First-principles data

Crystal	Space group	Case	Functional	Electronic density of states near the Fermi level (within about 0.4 eV) [states/eV per atom]
Pb₂Bi₂Se₅	P-3m1, No. 164	keeping the Pb₂Bi₂S₅ lattice	r2SCAN-L	0.381